First-principles data

Q: What does r2SCAN meta-GGA give for tetragonal LaCuGa2Al4 (#123)?
A: The per-atom electron population of the occupied La(5d) states is 2.2, the band center ε_5d − E_F of occupied La states is -2.96 eV, the per-atom electron population of the occupied La(4f) states is 0.2, the band center ε_4f − E_F of occupied La states is -1.53 eV, the per-atom electron population of the occupied Cu(3d) states is 9.7 and the band center ε_3d − E_F of occupied Cu states is -4.53 eV.

Task: estimate the r2SCAN+rVV10 result for monoclinic Ag3RuI2Cl6 (#12).
Answer: per-atom electron population of the occupied Cl(3p) states 5.4 and band center ε_3p − E_F of occupied Cl states -3.32 eV

Task: estimate the r2SCAN meta-GGA result for monoclinic Cs3GaO3 (#12).
Answer: per-atom electron population of the occupied O(2p) states 5.2 and normalized first moment of the occupied O 2p projected density of states about the VBM -0.94 eV

Task: estimate the r2SCAN meta-GGA result for tetragonal RaNb5O8 (#83).
Answer: per-atom electron population of the occupied Nb(4d) states 3.3, band center ε_4d − E_F of occupied Nb states -3.81 eV, per-atom electron population of the occupied O(2p) states 4.9 and band center ε_2p − E_F of occupied O states -5.50 eV

Task: estimate the r2SCAN meta-GGA result for monoclinic Ba8ZnGe2 (#12).
Answer: per-atom electron population of the occupied Ge(4p) states 4.3 and band center ε_4p − E_F of occupied Ge states -1.42 eV

Q: What does r2SCAN meta-GGA give for RaSbO2Cl (Cmcm)?
A: The per-atom electron population of the occupied Sb(5s) states is 1.5, the normalized first moment of the occupied Sb 5s projected density of states about the VBM is -6.52 eV, the per-atom electron population of the occupied Sb(5p) states is 1.6, the normalized first moment of the occupied Sb 5p projected density of states about the VBM is -3.42 eV, the per-atom electron population of the occupied O(2p) states is 5.1 and the normalized first moment of the occupied O 2p projected density of states about the VBM is -2.97 eV.

Q: What does r2SCAN+U give for CoFeF5 (Immm)?
A: The per-atom electron population of the occupied Co(3d) states is 7.1, the normalized first moment of the occupied Co 3d projected density of states about the VBM is -2.32 eV, the per-atom electron population of the occupied Fe(3d) states is 5.5, the normalized first moment of the occupied Fe 3d projected density of states about the VBM is -6.15 eV, the per-atom electron population of the occupied F(2p) states is 5.7 and the normalized first moment of the occupied F 2p projected density of states about the VBM is -3.61 eV.

Task: estimate the r2SCAN meta-GGA result for orthorhombic Ba2Pt3In5 (#72).
Answer: per-atom electron population of the occupied Ba(5p) states 6.0, band center ε_5p − E_F of occupied Ba states -13.64 eV, per-atom electron population of the occupied Pt(5d) states 9.2, band center ε_5d − E_F of occupied Pt states -2.96 eV, per-atom electron population of the occupied In(5s) states 1.3 and band center ε_5s − E_F of occupied In states -5.55 eV

Q: What does r2SCAN meta-GGA give for orthorhombic Y2InSbO7 (#74)?
A: The per-atom electron population of the occupied Y(4d) states is 1.1, the normalized first moment of the occupied Y 4d projected density of states about the VBM is -2.85 eV, the per-atom electron population of the occupied In(5s) states is 0.5, the normalized first moment of the occupied In 5s projected density of states about the VBM is -4.86 eV, the per-atom electron population of the occupied In(5p) states is 0.7 and the normalized first moment of the occupied In 5p projected density of states about the VBM is -3.31 eV.

Task: estimate the r2SCAN+U+rVV10 result for monoclinic C4H12N2O10P2V2 (#14).
Answer: per-atom electron population of the occupied C(2p) states 2.8, normalized first moment of the occupied C 2p projected density of states about the VBM -6.54 eV, per-atom electron population of the occupied P(3p) states 1.0, normalized first moment of the occupied P 3p projected density of states about the VBM -6.71 eV, per-atom electron population of the occupied O(2p) states 5.0 and normalized first moment of the occupied O 2p projected density of states about the VBM -4.25 eV

Q: What does r2SCAN+U give for trigonal TaNbVO6 (#163)?
A: The per-atom electron population of the occupied Ta(5d) states is 2.4, the normalized first moment of the occupied Ta 5d projected density of states about the VBM is -6.08 eV, the per-atom electron population of the occupied Nb(4d) states is 2.5, the normalized first moment of the occupied Nb 4d projected density of states about the VBM is -6.06 eV, the per-atom electron population of the occupied V(3d) states is 3.4 and the normalized first moment of the occupied V 3d projected density of states about the VBM is -1.39 eV.

Task: estimate the r2SCAN meta-GGA result for orthorhombic Ba2SrF6 (#71).
Answer: per-atom electron population of the occupied Ba(5p) states 5.9, normalized first moment of the occupied Ba 5p projected density of states about the VBM -8.08 eV, per-atom electron population of the occupied F(2p) states 5.8 and normalized first moment of the occupied F 2p projected density of states about the VBM -0.71 eV

Task: estimate the r2SCAN meta-GGA result for Cr2Co3Ir3 (Amm2).
Answer: per-atom electron population of the occupied Cr(3d) states 5.0, band center ε_3d − E_F of occupied Cr states -2.57 eV, per-atom electron population of the occupied Co(3d) states 7.7, band center ε_3d − E_F of occupied Co states -2.81 eV, per-atom electron population of the occupied Ir(5d) states 7.9 and band center ε_5d − E_F of occupied Ir states -3.89 eV

Task: estimate the r2SCAN+rVV10 result for monoclinic LiTl3S2 (#12).
Answer: per-atom electron population of the occupied Tl(6s) states 1.7, normalized first moment of the occupied Tl 6s projected density of states about the VBM -4.43 eV, per-atom electron population of the occupied Tl(6p) states 1.1, per-atom electron population of the occupied S(3p) states 4.8 and normalized first moment of the occupied S 3p projected density of states about the VBM -1.83 eV

Q: What does r2SCAN+rVV10 give for orthorhombic La2Y3Se4 (#71)?
A: The per-atom electron population of the occupied La(5d) states is 2.2, the band center ε_5d − E_F of occupied La states is -2.23 eV, the per-atom electron population of the occupied La(4f) states is 0.2, the band center ε_4f − E_F of occupied La states is -2.03 eV, the per-atom electron population of the occupied Y(4d) states is 2.1 and the per-atom electron population of the occupied Se(4p) states is 4.5.

Task: estimate the r2SCAN meta-GGA result for tetragonal Y3Pd12Ag (#123).
Answer: per-atom electron population of the occupied Y(4d) states 1.9, band center ε_4d − E_F of occupied Y states -2.85 eV, per-atom electron population of the occupied Pd(4d) states 9.4, band center ε_4d − E_F of occupied Pd states -2.49 eV, per-atom electron population of the occupied Ag(4d) states 9.8 and band center ε_4d − E_F of occupied Ag states -4.29 eV

Q: What does r2SCAN meta-GGA give for orthorhombic Y2NiSb (#62)?
A: The per-atom electron population of the occupied Y(4d) states is 2.1, the band center ε_4d − E_F of occupied Y states is -2.20 eV, the per-atom electron population of the occupied Ni(3d) states is 8.9, the band center ε_3d − E_F of occupied Ni states is -1.94 eV, the per-atom electron population of the occupied Sb(5s) states is 1.5 and the band center ε_5s − E_F of occupied Sb states is -9.99 eV.

Q: What does r2SCAN meta-GGA give for monoclinic Sc2Rh3Ir3B4 (#10)?
A: The per-atom electron population of the occupied B(2p) states is 2.5 and the band center ε_2p − E_F of occupied B states is -5.28 eV.

Q: What does r2SCAN+rVV10 give for C14H9IN4O2 (P21)?
A: The per-atom electron population of the occupied C(2p) states is 2.8, the normalized first moment of the occupied C 2p projected density of states about the VBM is -5.15 eV, the per-atom electron population of the occupied H(1s) states is 0.7, the normalized first moment of the occupied H 1s projected density of states about the VBM is -6.23 eV, the per-atom electron population of the occupied O(2p) states is 4.3 and the normalized first moment of the occupied O 2p projected density of states about the VBM is -4.25 eV.

Task: estimate the r2SCAN+U result for Ba2CeUO6 (C2/m).
Answer: per-atom electron population of the occupied Ba(5p) states 5.9, normalized first moment of the occupied Ba 5p projected density of states about the VBM -13.72 eV, per-atom electron population of the occupied Ce(5d) states 1.2, normalized first moment of the occupied Ce 5d projected density of states about the VBM -4.94 eV, per-atom electron population of the occupied Ce(4f) states 1.2 and normalized first moment of the occupied Ce 4f projected density of states about the VBM -0.43 eV

Task: estimate the r2SCAN meta-GGA result for cubic FeRh7 (#225).
Answer: per-atom electron population of the occupied Fe(3d) states 6.4, band center ε_3d − E_F of occupied Fe states -3.93 eV, per-atom electron population of the occupied Rh(4d) states 8.2 and band center ε_4d − E_F of occupied Rh states -3.03 eV

Task: estimate the r2SCAN meta-GGA result for La2HfIr4Ge3 (P-4m2).
Answer: per-atom electron population of the occupied Ir(5d) states 8.0, band center ε_5d − E_F of occupied Ir states -3.04 eV, per-atom electron population of the occupied Ge(4s) states 1.3, band center ε_4s − E_F of occupied Ge states -9.54 eV, per-atom electron population of the occupied Ge(4p) states 2.8 and band center ε_4p − E_F of occupied Ge states -3.92 eV

Task: estimate the r2SCAN+rVV10 result for hexagonal sodium diselenide (#194).
Answer: per-atom electron population of the occupied Se(4p) states 4.8 and normalized first moment of the occupied Se 4p projected density of states about the VBM -2.27 eV

Task: estimate the r2SCAN+rVV10 result for tetragonal Sr2Ag3AuSb4 (#115).
Answer: per-atom electron population of the occupied Ag(4d) states 9.8, band center ε_4d − E_F of occupied Ag states -5.29 eV, per-atom electron population of the occupied Au(5d) states 9.8, band center ε_5d − E_F of occupied Au states -4.70 eV, per-atom electron population of the occupied Sb(5s) states 1.8 and band center ε_5s − E_F of occupied Sb states -9.57 eV